First-principles data

Au1 Rh1 Th1 [#129] / phonons alone in PBEsol, at 300 K / mean free path of electrons at 300 K 11.3 nm